Calculated properties

Task: estimate the r²SCAN result for AcAuGe in P63/mmc.
Answer: volume 26 Å³ per atom

Task: estimate the optB86b-vdW result for YCo₂Mg₃ in P6/mmm.
Answer: volume 18 Å³ per atom

Q: What does r²SCAN give for Cs₂Al(NO₃)₅ in P3₁21?
A: The volume is 15 Å³ per atom.

Task: estimate the r²SCAN result for V₂Cr₂Mo in Amm2.
Answer: volume 13 Å³ per atom